DFT results

At the r2SCAN shifted to the HSE06 gap level, rhombohedral BaMg2V2O8 (R-3) shows an onset of direct absorption at 1 per μm of 5.41 eV, a calculated onset above band gap of 0.08 eV, an onset of direct absorption at 10 per μm of 5.43 eV, a direct absorption at 589 nm of 0.00 per μm and an efficiency of an ideal solar cell 0.5 μm thick by direct absorption of 0.0 %. According to r²SCAN, B in place of Si at the interface of GaP on Si(001) (0.84×10¹⁴ per cm²) has a segregation energy (from the interior of Si) of -0.25 eV. At the r²SCAN level, monoclinic Ca8Zn2P (C2/m) shows an electrons outside the atoms per formula unit of 0.42. At the HSEsol level, rhombohedral Pt2PdNi4 (R3m) (no spin) shows a calculated band gap of 0.0 eV. At the r²SCAN level, hexagonal YRu3Si2 (P6/mmm) (remark: has imaginary modes; without LO-TO splitting) shows a highest zone-center phonon frequency of 440 cm-1. According to r2SCAN+U, orthorhombic Ag2CoF4 (Pbca) has a distance to the next valence band of its spin of 0.00 eV. At the r²SCAN level, a neutral O vacancy in Ba20Ga5Ir7O44 (Pm) (site 1a at 0.01 0 0.58, O-rich) shows a formation energy of 2.3 eV. According to r2SCAN+rVV10, NbBi2 (I4/mcm) has a nearest neighbours (Nb–Nb) of 2.97 Å and a nearest neighbours (Nb–Bi) of 3.04 Å. According to r²SCAN, monoclinic YCoZn11 (C2/m) has a resistivity times mean free path along worst axis of 38.2 ×10⁻¹⁶ Ω m². According to PBEsol, rhombohedral Ba3ZnO4 (R-3c) has a lowest optical phonon at the zone centre (negative if imaginary) of 59.85 cm⁻¹. According to r²SCAN, FeSi-type RhSn (at 600 K) has a median free path (heat carriers) of 5.7 nm, a median speed (heat carriers) of 2.1 km/s and a median lifetime (heat carriers) of 2.5 ps. At the rVV10 level, Cl substituting for S (site 3 of 4) in Nb2MoReS8 (Imm2) (1 in 16) (remark: doubtful: the average over energy may be far from the value at the Fermi level itself, and can even change the other way) shows a density of states within about 0.4 eV of the Fermi level of 0.486 states/eV per atom. According to r²SCAN, trigonal Ti2Rh3Zn (P-3m1) has a states at the Fermi level of 0.84 per eV per atom. According to r2SCAN+rVV10, Fm-3m CaF2(111) on Amm2 BaTiO3(100), fit 3 has a work of separation of 0.834 J/m², a shortest distance across of 2.00 Å and an interface dipole of -0.0563 eV. At the r²SCAN level, the monoclinic SrCa4Ag2 (001) surface (P2_1/m) (8.2 Å film) shows a mean distance to the nearest neighbour of 3.093 Å, a distance between the film's outermost nuclei of 7.426 Å and a shortest distance between two atoms of 2.984 Å. According to a hydrogen-like model (on r2SCAN+rVV10's band mass), interstitial F in HgCdTeS (R3m) (remark: a hydrogen-like estimate) has a defect's acceptor level, above the valence-band top of 0.05 eV and a defect's deepest level, from the nearer band edge of 0.05 eV. According to r2SCAN with HSE06 band edges, V(O) in orthorhombic Li2PdO2 (Immm) (remark: further charges may be stable) has a zero phonon line (hole capture at charge -1) of 2.45 eV, a relaxation energy (hole capture at charge -1) of 0.68 eV, a mean phonon energy (hole capture at charge -1) of 56 meV, a lower bound on the Huang Rhys factor (hole capture at charge -1) of 12.3, a classical barrier to nonradiative capture (hole capture at charge -1) of 1.14 eV and an emission peak if radiative (hole capture at charge -1) of 1.77 eV. According to r²SCAN, rhombohedral Ba3Bi(BO3)3 (R-3) has a rms displacement along one axis at 298 K (Ba) of 0.095 Å, a rms displacement along one axis at 298 K (Bi) of 0.090 Å, a rms displacement along one axis at 298 K (B) of 0.095 Å and a rms displacement along one axis at 298 K (O) of 0.123 Å. According to r²SCAN, tetragonal La2CuCdAs2O2 (P-4m2) has a colour CIELAB (L*) of 56, a colour CIELAB (a*) of -1, a colour CIELAB (b*) of -11 and a colour CIELAB (C*) of 11. According to r²SCAN, TaCoZn (Cmcm) has an electrons per atom (filled shells, Ta 5d) of 4.3, a band centre from the Fermi level (filled shells, Ta 5d) of -2.73 eV, an electrons per atom (filled shells, Co 3d) of 7.9, a band centre from the Fermi level (filled shells, Co 3d) of -2.17 eV, an electrons per atom (filled shells, Zn 3d) of 9.9 and a band centre from the Fermi level (filled shells, Zn 3d) of -7.66 eV. According to r2SCAN with spin–orbit coupling, mobile holes (h⁺) in tetragonal Cu2GaAlS4 (I-42m) has a Seebeck coefficient at 900 K (doping 1e+18 per cm³) of 754 μV/K, a Seebeck coefficient at 900 K (doping 1e+19 per cm³) of 561 μV/K, a Seebeck coefficient at 900 K (doping 1e+20 per cm³) of 365 μV/K and a Seebeck coefficient at 900 K (doping 1e+21 per cm³) of 190 μV/K. At the HSEsol level, the rhombohedral YRhAl4Ge2 (11-20) surface (R-3m) (8.2 Å film) shows a work function of 4.0 eV. According to r2SCAN+rVV10, monoclinic In2AlAsSe3 (Cm) (at 300 K) has a median speed (heat carriers along the best direction) of 1.4 km/s and a median lifetime (heat carriers along the best direction) of 21 ps. According to r2SCAN+rVV10 with HSE06 band edges, the P4_2/mnm SnO2(110)/P2_1/c HfO2(11-1) interface has a valence offset (film less substrate) of -0.558 eV and a conduction offset (film less substrate) of -3.37 eV. At the r²SCAN level, tetragonal Ta2W2Ag (I4/mmm) shows a formation energy of 0.3 eV/atom. At the HSE06 level, the (021) surface of Cu2SiTe3 (Cc) (ending in half a plane of Te over Cu, Te and Si, from the bulk band edges) shows a surface electron affinity of 3.7 eV. According to r2SCAN+rVV10, rhombohedral TlCu3Te3 (R-3) has a calculated band gap with spin-orbit coupling of 0.00 eV. At the r²SCAN level, Ba3TiNb4O15 (Pc) shows an electron density of states mass of 3.0 m_e, an effective density of conduction states at 300 K of 1.3e+20 per cm³, a distance to the next conduction band of 0.00 eV, a hole mass of 3.5 m_e, a hole density of states mass of 6.7 m_e and an effective density of valence states at 300 K of 4.3e+20 per cm³. At the Eliashberg theory (on r2SCAN's linear response, with PBEsol's spin-orbit correction) level, orthorhombic HfTi2N2 (Immm) shows a Sommerfeld coefficient γ in r2SCAN, with any correction for spin-orbit coupling of 6.38 mJ/(mol K²), a superconducting temperature by anisotropic Eliashberg theory in r2SCAN, with any correction for spin-orbit coupling of 0.3 K, an electron-phonon coupling λ of 0.37, a superconducting temperature by isotropic Eliashberg theory of 0.3 K, a London penetration depth without defects in r2SCAN, with any correction for spin-orbit coupling of 57 nm and a coherence length without defects in r2SCAN, with any correction for spin-orbit coupling of 1627 nm. According to r²SCAN, rhombohedral Ca2Ag12Al5 (R-3m) has a states at the Fermi level per eV per atom of its element (Ca 3d) of 0.37, a states at the Fermi level per eV per atom of its element (Ag 4d) of 0.037 and a states at the Fermi level per eV per atom of its element (Al 3p) of 0.31. According to r²SCAN, orthorhombic K2CuF4 (Cmce) has a mean phonon frequency (K) of 128 cm-1, a mean phonon frequency (Cu) of 223 cm-1 and a mean phonon frequency (F) of 242 cm-1. According to r²SCAN, a crystalline TaVN2/a-Al2O3 stack, with 2 O/nm² at the interface (remark: a learned potential made the glass) has a work function of the parted electrode of 4.489 eV and a unrelaxed work of separation of 2.928 J/m².